DFT results

- orthorhombic CrWO4 in Cmmm: r²SCAN+U stiffness matrix element C11 554 GPa, stiffness matrix element C12 32.8 GPa, stiffness matrix element C13 150 GPa, stiffness matrix element C22 443 GPa, stiffness matrix element C23 188 GPa, stiffness matrix element C33 494 GPa